Simulation summary

* N<sub>6</sub>Pa<sub>2</sub>Pu<sub>3</sub>Zr [C2/m]: r2SCAN number of electrons in occupied 6d states per Pa atom 2.0, mean energy of the filled protactinium 6d states measured from the Fermi level -3.93 eV, number of electrons in occupied 5f states per Pa atom 1.6, mean energy of the filled protactinium 5f states measured from the Fermi level -2.38 eV, number of electrons in occupied 6d states per Pu atom 1.7, mean energy of the filled plutonium 6d states measured from the Fermi level -2.88 eV
* SrY3Ru [P63/mmc]: r2SCAN number of electrons in occupied 4d states per Y atom 2.0, mean energy of the filled yttrium 4d states measured from the Fermi level -1.38 eV, number of electrons in occupied 4d states per Ru atom 7.5, mean energy of the filled ruthenium 4d states measured from the Fermi level -2.22 eV
* BaCCuF<sub>2</sub>O<sub>3</sub> [Pbcm]: r2SCAN number of electrons in occupied 2p states per O atom 4.8, occupied O 2p band center relative to the valence band maximum -4.48 eV, number of electrons in occupied 2p states per F atom 5.8, occupied F 2p band center relative to the valence band maximum -4.06 eV
* BiO<sub>6</sub>PdSr<sub>2</sub> [P2<sub>1</sub>/c]: r2SCAN number of electrons in occupied 6s states per Bi atom 1.2, mean energy of the filled bismuth 6s states measured from the Fermi level -9.48 eV, number of electrons in occupied 6p states per Bi atom 1.2, mean energy of the filled bismuth 6p states measured from the Fermi level -5.21 eV, number of electrons in occupied 4d states per Pd atom 8.0, mean energy of the filled palladium 4d states measured from the Fermi level -3.75 eV
* MnOs<sub>3</sub>Zr<sub>2</sub> [R-3m]: r2SCAN number of electrons in occupied 4d states per Zr atom 3.0, mean energy of the filled zirconium 4d states measured from the Fermi level -2.57 eV, number of electrons in occupied 3d states per Mn atom 5.7, mean energy of the filled manganese 3d states measured from the Fermi level -2.69 eV, number of electrons in occupied 5d states per Os atom 7.0, mean energy of the filled osmium 5d states measured from the Fermi level -3.27 eV
* BaCrSi4O10 [P4/ncc]: r2SCAN+U number of electrons in occupied 5p states per Ba atom 5.9, occupied Ba 5p band center relative to the valence band maximum -11.95 eV, number of electrons in occupied 3d states per Cr atom 4.4, occupied Cr 3d band center relative to the valence band maximum -0.83 eV, number of electrons in occupied 3p states per Si atom 0.9, occupied Si 3p band center relative to the valence band maximum -6.76 eV
* HfZr2Pd4As4 [Pm]: r2SCAN number of electrons in occupied 4s states per As atom 1.5, mean energy of the filled arsenic 4s states measured from the Fermi level -12.02 eV, number of electrons in occupied 4p states per As atom 3.7, mean energy of the filled arsenic 4p states measured from the Fermi level -4.10 eV
* Co<sub>6</sub>Fe [R-3]: r2SCAN number of electrons in occupied 3d states per Fe atom 6.7, mean energy of the filled iron 3d states measured from the Fermi level -3.15 eV, number of electrons in occupied 3d states per Co atom 7.7, mean energy of the filled cobalt 3d states measured from the Fermi level -3.25 eV
* Hf<sub>4</sub>SrTe<sub>8</sub> [C2/m]: r2SCAN+rVV10 number of electrons in occupied 5d states per Hf atom 2.9, number of electrons in occupied 5s states per Te atom 1.8, mean energy of the filled tellurium 5s states measured from the Fermi level -11.80 eV, number of electrons in occupied 5p states per Te atom 4.5, mean energy of the filled tellurium 5p states measured from the Fermi level -3.40 eV
* Ga<sub>4</sub>Pd<sub>6</sub>Sr [P-6m2]: r2SCAN number of electrons in occupied 4d states per Pd atom 9.3, mean energy of the filled palladium 4d states measured from the Fermi level -3.32 eV, number of electrons in occupied 4s states per Ga atom 1.2, mean energy of the filled gallium 4s states measured from the Fermi level -6.72 eV, number of electrons in occupied 4p states per Ga atom 2.1, mean energy of the filled gallium 4p states measured from the Fermi level -3.48 eV
* Al<sub>2</sub>GaNi<sub>6</sub> [P-3m1]: r2SCAN number of electrons in occupied 3d states per Ni atom 8.9, mean energy of the filled nickel 3d states measured from the Fermi level -2.00 eV, number of electrons in occupied 4s states per Ga atom 1.1, mean energy of the filled gallium 4s states measured from the Fermi level -7.96 eV, number of electrons in occupied 4p states per Ga atom 2.5, mean energy of the filled gallium 4p states measured from the Fermi level -4.82 eV
* AlPd<sub>2</sub>Sn<sub>4</sub> [R-3m]: r2SCAN number of electrons in occupied 4d states per Pd atom 9.3, mean energy of the filled palladium 4d states measured from the Fermi level -3.90 eV, number of electrons in occupied 3p states per Al atom 2.1, mean energy of the filled aluminum 3p states measured from the Fermi level -4.22 eV, number of electrons in occupied 5s states per Sn atom 1.4, mean energy of the filled tin 5s states measured from the Fermi level -7.26 eV
* Sm2Zn(SO4)2(TeO3)2 [P-1]: r2SCAN number of electrons in occupied 5d states per Sm atom 1.1, occupied Sm 5d band center relative to the valence band maximum -3.47 eV, number of electrons in occupied 3d states per Zn atom 9.9, occupied Zn 3d band center relative to the valence band maximum -3.92 eV, number of electrons in occupied 5s states per Te atom 1.3, occupied Te 5s band center relative to the valence band maximum -7.74 eV
* CsLiP<sub>2</sub>S<sub>8</sub>U [R-3c]: r2SCAN+rVV10 number of electrons in occupied 5p states per Cs atom 6.0, occupied Cs 5p band center relative to the valence band maximum -8.37 eV, number of electrons in occupied 6d states per U atom 2.3, number of electrons in occupied 5f states per U atom 2.8, occupied U 5f band center relative to the valence band maximum -0.56 eV, number of electrons in occupied 3p states per P atom 2.8
* La<sub>2</sub>S<sub>3</sub>Y [P-3m1]: r2SCAN number of electrons in occupied 5d states per La atom 2.1, number of electrons in occupied 4f states per La atom 0.2, mean energy of the filled lanthanum 4f states measured from the Fermi level -2.37 eV, number of electrons in occupied 4d states per Y atom 2.0, number of electrons in occupied 3p states per S atom 4.5, mean energy of the filled sulfur 3p states measured from the Fermi level -4.92 eV
* monoclinic L-histidine (C<sub>6</sub>H<sub>9</sub>N<sub>3</sub>O<sub>2</sub>): r2SCAN+rVV10 number of electrons in occupied 2p states per C atom 2.6, occupied C 2p band center relative to the valence band maximum -5.45 eV, number of electrons in occupied 1s states per H atom 0.6, occupied H 1s band center relative to the valence band maximum -6.75 eV, number of electrons in occupied 2p states per O atom 4.7, occupied O 2p band center relative to the valence band maximum -3.16 eV